Computed values

| compound | space group | method | volume [Å³ per atom] |
|---|---|---|---|
| Hf2Pd2InBi | #122 | DFT (r2SCAN) | 21.7 |